Calculated properties

crystal & symmetry & case & theory & remark & result \\
\hline
MgSO$_{4}$ (magnesium sulphate) & No. 63 & at T = 600 K & r²SCAN & - & lattice thermal conductivity 4.5 W/(m K); isotopically pure lattice thermal conductivity 4.5 W/(m K); lattice thermal conductivity in 100 nm grains 3.9 W/(m K); lattice thermal diffusivity 1.4 mm²/s; isochoric heat capacity 3.19 MJ/(m³ K); heat capacity weighted anharmonic linewidth percent of frequency 3.3 \\
Ga8As7N & F-43m & at 300 K & r²SCAN & metallic, and in good metals electrons carry most of the heat; the lattice part leaves out scattering by electrons, so may be too high & lattice thermal conductivity 18 W/(m K); isotopically pure lattice thermal conductivity 18 W/(m K); lattice thermal conductivity in 100 nm grains 8.1 W/(m K); lattice thermal diffusivity 10 mm²/s; isochoric heat capacity 1.80 MJ/(m³ K); heat capacity weighted anharmonic linewidth percent of frequency 0.77 \\
KNa3WO5 & C2/m & at 300 K & r²SCAN & - & lattice thermal conductivity (a) 2.1 W/(m K); lattice thermal conductivity (b) 2.1 W/(m K); lattice thermal conductivity (c) 1.6 W/(m K) \\
Sr2Cu(PO4)2 & C2/m & at 600 K & r²SCAN & - & lattice thermal conductivity 1.6 W/(m K); isotopically pure lattice thermal conductivity 1.6 W/(m K); lattice thermal conductivity in 100 nm grains 1.5 W/(m K); lattice thermal diffusivity 0.63 mm²/s; isochoric heat capacity 2.57 MJ/(m³ K); heat capacity weighted anharmonic linewidth percent of frequency 5.8 \\
Fe$_{2}$BaOS$_{2}$ & No. 59 & at T = 300 K & r²SCAN & - & lattice thermal conductivity (a) 5.5 W/(m K); lattice thermal conductivity (b) 4.0 W/(m K); lattice thermal conductivity (c) 3.5 W/(m K) \\
AlRbSe$_{2}$ & No. 70 & at T = 300 K & r2SCAN+rVV10 & - & lattice thermal conductivity 1.0 W/(m K); isotopically pure lattice thermal conductivity 1.0 W/(m K); lattice thermal conductivity in 100 nm grains 0.92 W/(m K); lattice thermal diffusivity 0.80 mm²/s; isochoric heat capacity 1.25 MJ/(m³ K); heat capacity weighted anharmonic linewidth percent of frequency 3.9 \\
Nb$_{2}$LiNaSe$_{4}$ & No. 164 & at T = 600 K & r²SCAN & - & lattice thermal conductivity (a) 5.3 W/(m K); lattice thermal conductivity (b) 5.3 W/(m K); lattice thermal conductivity (c) 1.1 W/(m K) \\
laihunite (Fe$_{3}$Si$_{2}$O$_{8}$) & - & at T = 300 K & r2SCAN+U & - & lattice thermal conductivity 7.1 W/(m K); isotopically pure lattice thermal conductivity 7.2 W/(m K); lattice thermal conductivity in 100 nm grains 4.8 W/(m K); lattice thermal diffusivity 2.7 mm²/s; isochoric heat capacity 2.60 MJ/(m³ K); heat capacity weighted anharmonic linewidth percent of frequency 1.7 \\